## a-(Al₂O₃)₀.₄₃₉(HfO₂)₀.₂₅₉(SiO₂)₀.₂₀₁(ZrO₂)₀.₁₀₁
r2SCAN+rVV10 results
remark: a learned potential made the glass
ρ: 4.744 g cm⁻³
Young's modulus: 144.312 GPa
average coordination number of the cations: 5.032
mean nearest-neighbour bond distance: 1.891 Å
ΔE_form: -3.301 eV atom⁻¹

## Th₂NAsO (No. 156), +1.5% biaxial strain in the (0001) plane, other dimensions held
HSE results
calculated energy gap: 1.55 eV

## SrHf7O15 (P-1)
r²SCAN results
net spin moment: 0.00 μB/atom

## CaSc₂Ga₄ (No. 71)
r²SCAN results
ε′(633 nm): -2.3
imaginary relative permittivity (2nk) at 633 nm: 16

## Tm(OH)₂Cl (No. 11)
HSE results
electronic contribution to the dielectric constant: 3.22
refractive index: 1.80
birefringence: 0.068
R (below Eg): 0.081
electronic polarizability volume: 6.84 Å³ per formula unit

## diamond-cubic Ge, interstitial Co diffusion, 1+ charge state, unpaired electrons: 2
HSE results
remark: The search reached its limit of time before it had tried every likely hop, so a lower path is likelier than usual
3D migration barrier: 0.45 eV

## Li3U2PuS6 (C2/m)
r²SCAN results
magnetic moment on the uranium atom: 2.42 Bohr magnetons
magnetic moment on the plutonium atom: 4.90 Bohr magnetons

## TiSnS4 (P-4m2), 2 + 2 superlattice
r²SCAN results
hole conductivity effective mass (directional harmonic mean): 0.618 m_e

## Mn6Fe7 (R-3m)
r²SCAN results
net spin moment: 0.00 μB/atom

## YCoNi (No. 187)
r²SCAN results
mean Y Bader volume: 15.1 Å³
mean Co Bader volume: 18.2 Å³
mean Ni Bader volume: 18.2 Å³

## Ti₂PdAg (No. 225), on the lattice of Sc2PdAg
HSE results
N(E) within ~0.2 eV of EF: 0.483 states/eV per atom
spin polarization ratio near the Fermi energy: -16.28 %
maximum atom-resolved spin moment: 1.285 Bohr magnetons

## TaNi₄Al₅ (No. 123), (110) facet, 8.0 Å film
HSE results
remark: doubtful
N(E) within ~0.2 eV of EF: 0.419 states/eV per atom

## YAgCr₂O₈ (No. 82)
r²SCAN results
static relative permittivity: 14.5

## Y₃GaS₆ (No. 36)
r²SCAN results
Vzz(Ga): -2.59 ×10²¹ V/m²
Ga-site field-gradient asymmetry parameter: 0.88
Ga quadrupolar coupling magnitude: 10.7 MHz
highest-frequency Ga NQR line: 6.02 MHz

## Sr₂MgWO₆ (No. 87)
r2SCAN+rVV10 results
mass density: 6.50 g cm⁻³
energy above the convex hull of competing phases: -58 meV per atom
cohesion energy: 6.20 eV atom⁻¹

## InGaZnO₄ (No. 10), pair made of Li on the Zn site and W on the In site, an ordered alloy
HSE results
(2+/1+) defect level above the top of the valence band: 2.33 eV
(2+/1+) defect level below the bottom of the conduction band: 0.65 eV
(1+/0) defect level above the top of the valence band: 2.97 eV
(1+/0) defect level below the bottom of the conduction band: 0.01 eV

## CrSiTe₄ (No. 12)
r2SCAN+rVV10 results
density of states at the Fermi level with spin-orbit coupling: 0.29 per eV per atom

## Ta₇Ir (No. 200)
r²SCAN results
imaginary part of the dielectric constant due to interband transitions at 3 eV: 19
imaginary part of the dielectric constant due to interband transitions at 5 eV: 9.2

## SrY₂ZnO₅ (No. 130)
r2SCAN+rVV10 results
net spin moment: 0.00 μB/atom

## Ca₂ZrTiN₄ (No. 99)
LMBJ results
calculated energy gap: 1.78 eV

## orthorhombic Bi₂SiO₅ (No. 36)
r2SCAN+rVV10 results
E_f: -2.05 eV atom⁻¹

## Cs₄Na₃CaAsTe₃ (No. 12)
HSE06+D3 results
calculated energy gap: 2.31 eV

## TiCrGe (No. 62)
r2SCAN with spin–orbit coupling results
Ti orbital moment for magnetization along the b axis: -0.005 Bohr magnetons
titanium orbital moment m_orb for S ∥ c: -0.010 Bohr magnetons

## TmAgTe₂ (No. 113)
r²SCAN results
mass density: 7.63 g cm⁻³
energy above the convex hull of competing phases: 5 meV per atom
experimental value: density 7.78 g/cm³ (tetragonal, AgGdTe2 type, X-ray)